r2SCAN+rVV10 gives non-crystalline hafnium lutetium silicon oxynitride (Lu/(Hf+Lu+Si) = 0.09, Si/(Hf+Lu+Si) = 0.06, N/(N+O) = 0.5) (remark: a learned potential made the glass; this method failed its lab check; its conductivities tend to be low) a vibrational thermal conductivity at 100 K in the Allen–Feldman model of 0.391 W m⁻¹ K⁻¹, a vibrational thermal conductivity at 150 K in the Allen–Feldman model of 0.523 W m⁻¹ K⁻¹, a vibrational thermal conductivity at 200 K in the Allen–Feldman model of 0.627 W m⁻¹ K⁻¹, a vibrational thermal conductivity at 250 K in the Allen–Feldman model of 0.705 W m⁻¹ K⁻¹, a vibrational thermal conductivity at 400 K in the Allen–Feldman model of 0.834 W m⁻¹ K⁻¹ and a vibrational thermal conductivity at 500 K in the Allen–Feldman model of 0.875 W m⁻¹ K⁻¹.
r2SCAN+rVV10 gives amorphous Zn60Sn23In17 oxide (remark: a learned potential made the glass; this method failed its lab check; its conductivities tend to be low) a vibrational thermal conductivity at 600 K in the Allen–Feldman model of 0.904 W m⁻¹ K⁻¹.
r2SCAN+rVV10 gives non-crystalline Ga0.39Sn0.39Zn0.22O1.58 (remark: a learned potential made the glass; this method failed its lab check; its conductivities tend to be low) a vibrational thermal conductivity at 100 K in the Allen–Feldman model of 0.452 W m⁻¹ K⁻¹, a vibrational thermal conductivity at 150 K in the Allen–Feldman model of 0.604 W m⁻¹ K⁻¹, a vibrational thermal conductivity at 200 K in the Allen–Feldman model of 0.709 W m⁻¹ K⁻¹, a vibrational thermal conductivity at 250 K in the Allen–Feldman model of 0.782 W m⁻¹ K⁻¹, a vibrational thermal conductivity at 400 K in the Allen–Feldman model of 0.896 W m⁻¹ K⁻¹ and a vibrational thermal conductivity at 500 K in the Allen–Feldman model of 0.931 W m⁻¹ K⁻¹.
r2SCAN+rVV10 predicts that non-crystalline Ag0.18Te0.82 (remark: a learned potential made the glass; this method failed its lab check; its conductivities tend to be low) has a vibrational thermal conductivity at 100 K in the Allen–Feldman model of 0.165 W m⁻¹ K⁻¹, a vibrational thermal conductivity at 150 K in the Allen–Feldman model of 0.171 W m⁻¹ K⁻¹, a vibrational thermal conductivity at 200 K in the Allen–Feldman model of 0.174 W m⁻¹ K⁻¹, a vibrational thermal conductivity at 250 K in the Allen–Feldman model of 0.175 W m⁻¹ K⁻¹, a vibrational thermal conductivity at 400 K in the Allen–Feldman model of 0.176 W m⁻¹ K⁻¹ and a vibrational thermal conductivity at 500 K in the Allen–Feldman model of 0.176 W m⁻¹ K⁻¹.
r2SCAN+rVV10 gives non-crystalline carbon-hydrogen (54 at.% C and 46 at.% H, 1.783 g/cm3) (remark: a learned potential made the glass; this method failed its lab check; its conductivities tend to be low) a vibrational thermal conductivity at 600 K in the Allen–Feldman model of 1.30 W m⁻¹ K⁻¹.
r2SCAN+rVV10 gives amorphous Ge24Se76 (remark: a learned potential made the glass; this method failed its lab check; its conductivities tend to be low) a vibrational thermal conductivity at 600 K in the Allen–Feldman model of 0.140 W m⁻¹ K⁻¹.
r2SCAN+rVV10 gives non-crystalline Zn0.65In0.35Ox (remark: a learned potential made the glass; this method failed its lab check; its conductivities tend to be low) a vibrational thermal conductivity at 600 K in the Allen–Feldman model of 0.884 W m⁻¹ K⁻¹.
r2SCAN+rVV10 gives amorphous Al52P27B21 oxide (remark: a learned potential made the glass; this method failed its lab check; its conductivities tend to be low) a vibrational thermal conductivity at 100 K in the Allen–Feldman model of 0.400 W m⁻¹ K⁻¹, a vibrational thermal conductivity at 150 K in the Allen–Feldman model of 0.561 W m⁻¹ K⁻¹, a vibrational thermal conductivity at 200 K in the Allen–Feldman model of 0.678 W m⁻¹ K⁻¹, a vibrational thermal conductivity at 250 K in the Allen–Feldman model of 0.763 W m⁻¹ K⁻¹, a vibrational thermal conductivity at 400 K in the Allen–Feldman model of 0.914 W m⁻¹ K⁻¹ and a vibrational thermal conductivity at 500 K in the Allen–Feldman model of 0.968 W m⁻¹ K⁻¹.
r2SCAN+rVV10 predicts that non-crystalline P0.11Se0.62S0.27 (remark: a learned potential made the glass; this method failed its lab check; its conductivities tend to be low) has a vibrational thermal conductivity at 600 K in the Allen–Feldman model of 0.127 W m⁻¹ K⁻¹.
r2SCAN+rVV10 gives non-crystalline silicon magnesium oxynitride (Mg/(Si+Mg) = 0.46, N/(N+O) = 0.38) (remark: a learned potential made the glass; this method failed its lab check; its conductivities tend to be low) a vibrational thermal conductivity at 600 K in the Allen–Feldman model of 1.46 W m⁻¹ K⁻¹.
r2SCAN+rVV10 gives non-crystalline Ge0.08Te0.78Se0.14 (remark: a learned potential made the glass; this method failed its lab check; its conductivities tend to be low) a vibrational thermal conductivity at 600 K in the Allen–Feldman model of 0.140 W m⁻¹ K⁻¹.
r2SCAN+rVV10 predicts that non-crystalline Ge0.34Te0.42Se0.24 (remark: a learned potential made the glass; this method failed its lab check; its conductivities tend to be low) has a vibrational thermal conductivity at 100 K in the Allen–Feldman model of 0.125 W m⁻¹ K⁻¹, a vibrational thermal conductivity at 150 K in the Allen–Feldman model of 0.131 W m⁻¹ K⁻¹, a vibrational thermal conductivity at 200 K in the Allen–Feldman model of 0.133 W m⁻¹ K⁻¹, a vibrational thermal conductivity at 250 K in the Allen–Feldman model of 0.134 W m⁻¹ K⁻¹, a vibrational thermal conductivity at 400 K in the Allen–Feldman model of 0.135 W m⁻¹ K⁻¹ and a vibrational thermal conductivity at 500 K in the Allen–Feldman model of 0.136 W m⁻¹ K⁻¹.
r2SCAN+rVV10 predicts that non-crystalline Al0.76Zr0.24O1.62 (remark: a learned potential made the glass; this method failed its lab check; its conductivities tend to be low) has a vibrational thermal conductivity at 100 K in the Allen–Feldman model of 0.487 W m⁻¹ K⁻¹, a vibrational thermal conductivity at 150 K in the Allen–Feldman model of 0.756 W m⁻¹ K⁻¹, a vibrational thermal conductivity at 200 K in the Allen–Feldman model of 0.964 W m⁻¹ K⁻¹, a vibrational thermal conductivity at 250 K in the Allen–Feldman model of 1.12 W m⁻¹ K⁻¹, a vibrational thermal conductivity at 400 K in the Allen–Feldman model of 1.38 W m⁻¹ K⁻¹ and a vibrational thermal conductivity at 500 K in the Allen–Feldman model of 1.47 W m⁻¹ K⁻¹.
r2SCAN+rVV10 gives amorphous Si21Ag15Te56Se8 (remark: a learned potential made the glass; this method failed its lab check; its conductivities tend to be low) a vibrational thermal conductivity at 600 K in the Allen–Feldman model of 0.146 W m⁻¹ K⁻¹.
r2SCAN+rVV10 predicts that amorphous In49Zn26Sn25 oxide (remark: a learned potential made the glass; this method failed its lab check; its conductivities tend to be low) has a vibrational thermal conductivity at 600 K in the Allen–Feldman model of 0.874 W m⁻¹ K⁻¹.
r2SCAN+rVV10 predicts that non-crystalline P0.1Te0.64Se0.26 (remark: a learned potential made the glass; this method failed its lab check; its conductivities tend to be low) has a vibrational thermal conductivity at 100 K in the Allen–Feldman model of 0.128 W m⁻¹ K⁻¹, a vibrational thermal conductivity at 150 K in the Allen–Feldman model of 0.132 W m⁻¹ K⁻¹, a vibrational thermal conductivity at 200 K in the Allen–Feldman model of 0.134 W m⁻¹ K⁻¹, a vibrational thermal conductivity at 250 K in the Allen–Feldman model of 0.135 W m⁻¹ K⁻¹, a vibrational thermal conductivity at 400 K in the Allen–Feldman model of 0.136 W m⁻¹ K⁻¹ and a vibrational thermal conductivity at 500 K in the Allen–Feldman model of 0.136 W m⁻¹ K⁻¹.